Within DFT (r2SCAN), BaRhSnF (P4/nmm, #129) is found to have a cell volume V (8 atoms) of 186.3 Å³ and a volume per atom of 23.29 Å³. Within DFT (r2SCAN), Sn4Pb9Si3 (P3m1) is found to have a conventional cell volume (Z = 1) of 568.8 Å³ and a volume per atom of 35.55 Å³. La$_2$Ag$_2$O$_2$TeS (P4mm, #99) was studied in DFT (r2SCAN), where its volume of the unit cell equals 164.7 Å³, its number of atoms in the cell equals 8 and its volume per atom equals 20.59 Å³. beta-W was studied in DFT-LDA, where its cell volume V equals 125.2 Å³ and its number of atoms in the cell equals 8. LiMgPtGe (F$\bar{4}$3m, #216) was studied in DFT (PBEsol), where its unit cell volume equals 236.6 Å³ and its number of atoms in the cell equals 16. Within DFT (PBEsol), Hg4S2TeSe (Pm) is found to have a volume of the unit cell of 227.9 Å³ and a number of formula units Z of 1. Hf$_5$ZrCu$_{10}$ (I4mm, #107) was studied in DFT (PBEsol), where its cell volume equals 482.1 Å³, its number of formula units Z equals 2 and its volume per atom equals 15.06 Å³. Within PET-OMAD-S (machine-learned potential), NbRuMo$_2$ (P4/mmm, #123) is found to have a unit cell volume of 61.44 Å³ and a number of formula units Z of 1. Sn2CSiO8 (Cmmm) was studied in SevenNet-0 (machine-learned potential), where its unit cell volume equals 279.0 Å³ and its number of atoms in the cell equals 24. CuTiSn (P63mc) was studied in hybrid DFT (HSE06), where its volume of the conventional unit cell equals 100.1 Å³, its number of formula units Z equals 2 and its volume per atom equals 16.68 Å³. Within DFT (PBEsol), Eu$_2$PtAu (Fm$\bar{3}$m, #225) is found to have a cell volume V of 365.5 Å³ and a number of formula units Z of 4. Cu2GeTe3 (Imm2) was studied in DFT (r2SCAN), where its unit cell volume (Z = 2) equals 321.7 Å³. rhombohedral Sb was studied in SevenNet-l3i5 (machine-learned potential), where its unit cell volume (hexagonal axes) equals 192.5 Å³ and its number of atoms in the cell equals 6. Within hybrid DFT (HSE06), Nb$_4$CN (Cmmm, #65) is found to have a unit cell volume (Z = 2) of 164.6 Å³. Within PET-OMat-S (machine-learned potential), Co$_2$CuAl (P4/mmm, #123) is found to have a volume of the unit cell of 45.75 Å³ and a number of atoms in the cell of 4. Au (P6/mmm, #191) was studied in PET-OMat-S (machine-learned potential), where its conventional cell volume (1 atom) equals 19.34 Å³. Ta$_4$B$_3$C (Cmcm, #63) was studied in DFT (PBE), where its unit cell volume equals 364.5 Å³, its number of formula units Z equals 4 and its volume per atom equals 11.39 Å³. Within DFT (PBE), Pd4Ni3Ga7 (R3) is found to have a unit cell volume (hexagonal axes) of 593.9 Å³ and a number of atoms in the cell of 42. Within PBE+D3(BJ), LiHS (Pmc21) is found to have a volume of the conventional unit cell (Z = 4) of 178.3 Å³. SbNO$_2$F$_6$ (Cmmm, #65) was studied in rev-vdW-DF2, where its volume of the unit cell (20 atoms) equals 270.0 Å³. Mg2Ga2SeS4 (P-3m1) was studied in r2SCAN+rVV10, where its unit cell volume equals 185.3 Å³ and its number of formula units Z equals 1. Within DFT (PBEsol), CuZnAs (F$\bar{4}$3m, #216) is found to have a unit cell volume (12 atoms) of 188.5 Å³. w-BAs was studied in PET-OMAD-S (machine-learned potential), where its cell volume V equals 54.61 Å³ and its number of atoms in the cell equals 4. Within MACE-MPA-0 (machine-learned potential), MnFeSnF$_6$ (C2, #5) is found to have a volume of the unit cell (18 atoms) of 286.9 Å³. Within MACE-MPA-0+D3(BJ) (machine-learned potential), ScAl2InO6 (R3) is found to have a unit cell volume (hexagonal axes) of 311.9 Å³ and a number of atoms in the cell of 30. LiLaAg$_2$P$_2$ (P$\bar{3}$m1, #164) was studied in DFT (PBEsol), where its cell volume V (Z = 1) equals 108.8 Å³ and its volume per atom equals 18.13 Å³. Within DFT (r2SCAN), ScMg$_2$Zr (P4mm, #99) is found to have a unit cell volume of 92.60 Å³ and a number of atoms in the cell of 4. Within LAK, Y3Sc3FeSb2 (Amm2) is found to have a cell volume V (Z = 2) of 454.6 Å³. Within r2SCAN+rVV10, D022 TaAl$_3$ is found to have a unit cell volume of 124.6 Å³ and a number of atoms in the cell of 8. Y$_2$Pt$_2$Bi (P4/mbm, #127) was studied in DFT (r2SCAN), where its unit-cell volume (Z = 2) equals 227.5 Å³. BaZr(BO3)2 (P21/m) was studied in DFT (r2SCAN), where its unit cell volume (Z = 2) equals 243.2 Å³. Within DFT (r2SCAN), Zr$_2$CuGe (P2$_1$/m, #11) is found to have a unit cell volume (Z = 2) of 146.6 Å³.